{"compound": "MnPt(CN)2", "space_group": "C2/m", "method": "r²SCAN", "formation energy [eV per atom]": 0.04}
{"compound": "Ta3W3Al2", "space_group": "R32", "method": "r²SCAN", "formation energy [eV per atom]": -0.14}